## glassy Si0.95Mg0.05O1.517N0.289
r²SCAN+rVV10 results
remark: a learned potential made the glass; the cells have voids
specific mass: 2.41 g cm⁻³

## I4/mmm PbF4(001) on P63/mmc MoTe2(0001)
r²SCAN+rVV10 results
W_sep: 0.487 J m⁻²
shortest interfacial contact distance: 2.84 Å

## Ni3Cu/hafnium oxide stack
r²SCAN with HSE06 band edges results
remark: a learned potential made the glass; doubtful
φBp: 3.62 eV

## orthorhombic CaCuO2 [Cmmm]
r²SCAN+U results
calculated band gap: 0.42 eV
measured: CaCuO2 (P4/mmm): band gap = 1.5 eV

## CaBi2PdO6 [R3], holes
r²SCAN + spin-orbit coupling results
remark: The undoped crystal's own electrons and holes change the coefficient by 10 μV/K or more up to 10¹⁸ per cm³ at 900 K, and the second set's often at heavier doping and lower temperature too. Those values hang on the gap, and on giving electrons and holes the same relaxation time. r2SCAN usually makes a gap too narrow. HSE06 gives these bands a gap of 2.23 eV
S (900 K, doping 1e+18 cm⁻³): 633 uV/K
S (900 K, doping 1e+19 cm⁻³): 592 uV/K
S (900 K, doping 1e+20 cm⁻³): 397 uV/K
S (900 K, doping 1e+21 cm⁻³): 210 uV/K

## InGa4Al2As7 [R3m]
PBEsol results
volume: 23.5 Å3/atom

## Bi2SbS2 [C2/m]
PBEsol results
DOS within ~0.2 eV of EF: 0.092 states/eV per atom

## monoclinic Sr5Ti2N6 [C2/c]
r2SCAN results
bulk elastic modulus: 72 GPa

## cubic tantalum carbide (100) deposited on bixbyite lutetium oxide (100)
r²SCAN+rVV10 results
remark: this method failed a lab check: work of separation
W_sep: 1.28 J m⁻²

## orthorhombic Fe3(BO3)2 [Pnnm]
r²SCAN+U results
net spin moment: 0.00 Bohr magnetons per atom

## orthorhombic Zr4Mo4Al3Ga [Amm2], under biaxial strain of +1.2% in the (001) plane
r2SCAN results
minimum optical phonon frequency ω_min at the Γ point (imaginary modes negative): 37.13 1/cm

## cubic Ti3Ir [Fm-3m]
PET-OMAD-S (machine-learned potential) results
minimum optical phonon frequency ω_min at the Γ point (imaginary modes negative): 168.0 1/cm

## orthorhombic Ho2SiO4S [Pbcm]
r2SCAN results
Raman shift Δν̃ of the most intense peak: 82 1/cm
directionally averaged high-frequency permittivity: 4.30

## CsNaPaBr6 [P-31c]
r²SCAN+rVV10 results
DOS-weighted average of E − E_VBM over occupied Br 4p states: -3.29 eV

## triclinic Ti11O14 [P-1]
r²SCAN+U shifted to the HSE06 gap results
index of refraction at 31° to the a-axis for a wavelength of 589 nm: 2.56
refractive index at 589 nm at 17° to the c axis: 2.41
n(589 nm) at 8° from the b axis: 3.14

## Cs3ScTe3 [Cmce], temperature: 300
Boltzmann equation in PET-MAD, on a structure that the potential relaxed and DFT didn't results
ratio of coherences' conductivity κC to total lattice thermal conductivity at 300 K (Boltzmann equation, machine-learned force field): 43.77 %
relative weight of the four-phonon channel in the scattering of phonons that carry heat, from MLIP-based Boltzmann transport at 300 K: 15.0 %
Λ50 at 300 K (phonon BTE, MLIP): 5.4 nm
κ_lat (a axis, 300 K, MLIP-BTE): 0.21 W/(m K)
bb component of the lattice thermal conductivity tensor at 300 K (BTE with MLIP force constants): 0.17 W/(m K)
κph ∥ c (300 K, BTE, ML potential): 0.26 W/(m K)